Formula	Symmetry	Theory	Result
Sr-Pt-Ag compound Sr₄PtAg₃	Pmm2, no. 25	r2SCAN	unscreened Drude plasma energy 3.77 eV; minimum unscreened plasma energy over polarizations 2.94 eV; first (lowest) plasmon energy 6.18 eV; plasmonic FOM (−Re ε/Im ε) at 633 nm 0.41; absorptance averaged over the solar spectrum in the opaque limit 43 %; visible transmittance T_vis at a film thickness of 10 nm 41 %
ThReBr	P-3m1	r²SCAN+rVV10	unscreened Drude plasma energy 2.25 eV; minimum unscreened plasma energy over polarizations 0.10 eV; first (lowest) plasmon energy 10.90 eV; absorptance averaged over the solar spectrum in the opaque limit 62 %; visible transmittance T_vis at a film thickness of 10 nm 39 %; hyperbolic bandwidth 0.16 eV
V-Mo-Cr compound VMo₂Cr₃	Cmmm, no. 65	r2SCAN	unscreened Drude plasma energy 5.91 eV; minimum unscreened plasma energy over polarizations 5.48 eV; first (lowest) plasmon energy 10.86 eV; absorptance averaged over the solar spectrum in the opaque limit 39 %; visible transmittance T_vis at a film thickness of 10 nm 11 %; hyperbolic bandwidth 0.00 eV
Ta11Nb	Cmmm	r2SCAN	unscreened Drude plasma energy 7.74 eV; minimum unscreened plasma energy over polarizations 7.44 eV; plasmonic FOM (−Re ε/Im ε) at 633 nm 0.68; absorptance averaged over the solar spectrum in the opaque limit 32 %; visible transmittance T_vis at a film thickness of 10 nm 45 %; average imaginary part of the interband relative permittivity (800–2500 nm) 7.7
Zr-Pd-Au-Al compound ZrPdAuAl	P6₃mc, no. 186	r2SCAN	unscreened Drude plasma energy 3.20 eV; minimum unscreened plasma energy over polarizations 2.44 eV; first (lowest) plasmon energy 13.80 eV; absorptance averaged over the solar spectrum in the opaque limit 51 %; visible transmittance T_vis at a film thickness of 10 nm 23 %; hyperbolic bandwidth 0.00 eV
Cu-Au-Ga compound Cu₆AuGa₂	Immm, no. 71	r2SCAN	unscreened Drude plasma energy 6.64 eV; minimum unscreened plasma energy over polarizations 5.75 eV; first (lowest) plasmon energy 13.21 eV; plasmonic FOM (−Re ε/Im ε) at 633 nm 1.6; absorptance averaged over the solar spectrum in the opaque limit 25 %; visible transmittance T_vis at a film thickness of 10 nm 35 %
Ba-Au-In compound BaAu₄In₂	I4/mmm, no. 139	r2SCAN	unscreened Drude plasma energy 4.88 eV; minimum unscreened plasma energy over polarizations 4.66 eV; first (lowest) plasmon energy 9.41 eV; plasmonic FOM (−Re ε/Im ε) at 633 nm 0.69; absorptance averaged over the solar spectrum in the opaque limit 31 %; visible transmittance T_vis at a film thickness of 10 nm 24 %
NH₄Te₂	I4̄2m, no. 121	r²SCAN+rVV10	unscreened Drude plasma energy 6.71 eV; minimum unscreened plasma energy over polarizations 0.29 eV; first (lowest) plasmon energy 3.97 eV; width of the transparency window above the plasmon 0.17 eV; plasmonic FOM (−Re ε/Im ε) at 633 nm 11; absorptance averaged over the solar spectrum in the opaque limit 32 %